Calculated properties

Compound & Space group & Functional & Result \\
\hline
zircon-type VYO$_{4}$ & - & r2SCAN & O rms vibrational amplitude per axis at 0 K 6.1 pm; O rms vibrational amplitude per axis at 300 K 9.6 pm; V rms vibrational amplitude per axis at 0 K 3.7 pm; V rms vibrational amplitude per axis at 300 K 6.6 pm; Y rms vibrational amplitude per axis at 0 K 3.5 pm; Y rms vibrational amplitude per axis at 300 K 6.7 pm \\
orthorhombic MoZn$_{3}$N$_{4}$ & Pmn2$_{1}$, No. 31 & r2SCAN & N rms vibrational amplitude per axis at 0 K 5.2 pm; N rms vibrational amplitude per axis at 300 K 7.3 pm; Zn rms vibrational amplitude per axis at 0 K 4.2 pm; Zn rms vibrational amplitude per axis at 300 K 7.8 pm; Mo rms vibrational amplitude per axis at 0 K 3.1 pm; Mo rms vibrational amplitude per axis at 300 K 5.6 pm \\
α-quartz SiO$_{2}$ & P3$_{2}$21, No. 154 & r2SCAN & O rms vibrational amplitude per axis at 0 K 5.9 pm; O rms vibrational amplitude per axis at 300 K 10.0 pm; Si rms vibrational amplitude per axis at 0 K 4.2 pm; Si rms vibrational amplitude per axis at 300 K 7.1 pm \\
cooperite (PtS) & - & r2SCAN & S rms vibrational amplitude per axis at 0 K 4.1 pm; S rms vibrational amplitude per axis at 300 K 7.1 pm; Pt rms vibrational amplitude per axis at 0 K 3.0 pm; Pt rms vibrational amplitude per axis at 300 K 7.2 pm \\
In2Si2O7 & C2/m & r2SCAN & O rms vibrational amplitude per axis at 0 K 5.6 pm; O rms vibrational amplitude per axis at 300 K 8.6 pm; Si rms vibrational amplitude per axis at 0 K 3.9 pm; Si rms vibrational amplitude per axis at 300 K 6.1 pm; In rms vibrational amplitude per axis at 0 K 3.3 pm; In rms vibrational amplitude per axis at 300 K 6.5 pm \\
cubic ordered Mg$_{0.25}$Cd$_{0.75}$Te & P-43m, No. 215 & r2SCAN & Mg rms vibrational amplitude per axis at 0 K 6.3 pm; Mg rms vibrational amplitude per axis at 300 K 14.1 pm; Cd rms vibrational amplitude per axis at 0 K 4.8 pm; Cd rms vibrational amplitude per axis at 300 K 14.9 pm; Te rms vibrational amplitude per axis at 0 K 4.3 pm; Te rms vibrational amplitude per axis at 300 K 12.8 pm \\